First-principles data

Formula, Symmetry, Case, Method, Remark, Result
LuBiO₄, P2/c, valence-band holes, r²SCAN + spin-orbit coupling, "The undoped crystal's own electrons and holes change the coefficient by 10 μV/K or more up to 10¹⁹ per cm³ at 900 K, and the second set's often at heavier doping and lower temperature too. Those values, of which some even have their sign reversed, hang on the gap, and on giving electrons and holes the same relaxation time. r2SCAN usually makes a gap too narrow. HSE06 gives these bands a gap of 2.06 eV", thermopower at 600 K for a doping level of 1e+18 cm⁻³ 796 μV K⁻¹; thermopower at 600 K for a doping level of 1e+19 cm⁻³ 602 μV K⁻¹; thermopower at 600 K for a doping level of 1e+20 cm⁻³ 405 μV K⁻¹; thermopower at 600 K for a doping level of 1e+21 cm⁻³ 215 μV K⁻¹
LiBa₂AlS₄, P2₁/m, valence-band holes, r²SCAN + spin-orbit coupling, -, thermopower at 600 K for a doping level of 1e+18 cm⁻³ 658 μV K⁻¹; thermopower at 600 K for a doping level of 1e+19 cm⁻³ 460 μV K⁻¹; thermopower at 600 K for a doping level of 1e+20 cm⁻³ 266 μV K⁻¹; thermopower at 600 K for a doping level of 1e+21 cm⁻³ 94 μV K⁻¹
LaYCu₂O₂S₂, P4mm, conduction electrons, HSE06 + spin-orbit coupling, -, thermopower at 600 K for a doping level of 1e+18 cm⁻³ -480 μV K⁻¹
TiSe3, P21/m, holes, HSE06 + spin-orbit coupling, -, thermopower at 600 K for a doping level of 1e+19 cm⁻³ 347 μV K⁻¹; thermopower at 600 K for a doping level of 1e+20 cm⁻³ 190 μV K⁻¹; thermopower at 600 K for a doping level of 1e+21 cm⁻³ 75 μV K⁻¹
tetragonal TaO(PO₄), -, conduction electrons, HSE06 + spin-orbit coupling, -, thermopower at 600 K for a doping level of 1e+18 cm⁻³ -760 μV K⁻¹; thermopower at 600 K for a doping level of 1e+19 cm⁻³ -562 μV K⁻¹; thermopower at 600 K for a doping level of 1e+20 cm⁻³ -367 μV K⁻¹; thermopower at 600 K for a doping level of 1e+21 cm⁻³ -186 μV K⁻¹
Ge(SO₄)₂, C2/c, conduction electrons, r²SCAN + spin-orbit coupling, -, thermopower at 600 K for a doping level of 1e+18 cm⁻³ -613 μV K⁻¹; thermopower at 600 K for a doping level of 1e+19 cm⁻³ -416 μV K⁻¹; thermopower at 600 K for a doping level of 1e+20 cm⁻³ -228 μV K⁻¹; thermopower at 600 K for a doping level of 1e+21 cm⁻³ -91 μV K⁻¹
fergusonite LaNbO₄, -, valence-band holes, HSE06 + spin-orbit coupling, -, thermopower at 600 K for a doping level of 1e+18 cm⁻³ 769 μV K⁻¹; thermopower at 600 K for a doping level of 1e+19 cm⁻³ 570 μV K⁻¹; thermopower at 600 K for a doping level of 1e+20 cm⁻³ 373 μV K⁻¹; thermopower at 600 K for a doping level of 1e+21 cm⁻³ 184 μV K⁻¹
vimsite (CaB₂O₂(OH)₄), -, conduction electrons, HSE06 + spin-orbit coupling, -, thermopower at 600 K for a doping level of 1e+18 cm⁻³ -507 μV K⁻¹; thermopower at 600 K for a doping level of 1e+19 cm⁻³ -311 μV K⁻¹; thermopower at 600 K for a doping level of 1e+20 cm⁻³ -134 μV K⁻¹
TlCuZrS₃, Cmcm, conduction electrons, r²SCAN + spin-orbit coupling, "The undoped crystal's own electrons and holes change the coefficient by 10 μV/K or more up to 10¹⁹ per cm³ at 900 K, and the second set's often at heavier doping and lower temperature too. Those values hang on the gap, and on giving electrons and holes the same relaxation time. r2SCAN usually makes a gap too narrow", thermopower at 600 K for a doping level of 1e+18 cm⁻³ -678 μV K⁻¹; thermopower at 600 K for a doping level of 1e+19 cm⁻³ -483 μV K⁻¹; thermopower at 600 K for a doping level of 1e+20 cm⁻³ -288 μV K⁻¹; thermopower at 600 K for a doping level of 1e+21 cm⁻³ -107 μV K⁻¹
gamma-In2Se3, P61, electrons, r²SCAN + spin-orbit coupling, -, thermopower at 600 K for a doping level of 1e+18 cm⁻³ -349 μV K⁻¹; thermopower at 600 K for a doping level of 1e+19 cm⁻³ -169 μV K⁻¹; thermopower at 600 K for a doping level of 1e+20 cm⁻³ -52 μV K⁻¹
Mg₂Ir₅SiB₂, P4/mbm, conduction electrons, HSE06 + spin-orbit coupling, -, thermopower at 600 K for a doping level of 1e+18 cm⁻³ 7 μV K⁻¹; thermopower at 600 K for a doping level of 1e+19 cm⁻³ 7 μV K⁻¹; thermopower at 600 K for a doping level of 1e+21 cm⁻³ 11 μV K⁻¹
BaSn3Te4, Cmmm, electrons, HSE06 + spin-orbit coupling, -, thermopower at 600 K for a doping level of 1e+18 cm⁻³ -368 μV K⁻¹; thermopower at 600 K for a doping level of 1e+19 cm⁻³ -212 μV K⁻¹; thermopower at 600 K for a doping level of 1e+20 cm⁻³ -122 μV K⁻¹
Na2CaP4O12, P4/nbm, holes, HSE06 + spin-orbit coupling, -, thermopower at 600 K for a doping level of 1e+18 cm⁻³ 659 μV K⁻¹; thermopower at 600 K for a doping level of 1e+19 cm⁻³ 461 μV K⁻¹; thermopower at 600 K for a doping level of 1e+20 cm⁻³ 267 μV K⁻¹; thermopower at 600 K for a doping level of 1e+21 cm⁻³ 100 μV K⁻¹
BiSiTe3, P-31m, electrons, r²SCAN + spin-orbit coupling, "The undoped crystal's own electrons and holes change the coefficient by 10 μV/K or more up to 10¹⁸ per cm³ at 600 K and up to 10¹⁹ at 900 K, and the second set's often at heavier doping and lower temperature too. Those values hang on the gap, and on giving electrons and holes the same relaxation time. r2SCAN usually makes a gap too narrow. HSE06 gives these bands a gap of 0.34 eV", thermopower at 600 K for a doping level of 1e+18 cm⁻³ -220 μV K⁻¹; thermopower at 600 K for a doping level of 1e+19 cm⁻³ -200 μV K⁻¹; thermopower at 600 K for a doping level of 1e+20 cm⁻³ -103 μV K⁻¹
Mg(H₂PO₄)₂·4H₂O, P1̄, valence-band holes, r²SCAN + spin-orbit coupling, "The holes are so heavy that they may hop rather than move in bands, which the calculation assumes", thermopower at 600 K for a doping level of 1e+18 cm⁻³ 776 μV K⁻¹; thermopower at 600 K for a doping level of 1e+19 cm⁻³ 578 μV K⁻¹; thermopower at 600 K for a doping level of 1e+20 cm⁻³ 379 μV K⁻¹; thermopower at 600 K for a doping level of 1e+21 cm⁻³ 178 μV K⁻¹
SrCaMo₂O₈, I4̄m2, conduction electrons, r²SCAN + spin-orbit coupling, -, thermopower at 600 K for a doping level of 1e+18 cm⁻³ -613 μV K⁻¹; thermopower at 600 K for a doping level of 1e+19 cm⁻³ -416 μV K⁻¹; thermopower at 600 K for a doping level of 1e+20 cm⁻³ -224 μV K⁻¹; thermopower at 600 K for a doping level of 1e+21 cm⁻³ -74 μV K⁻¹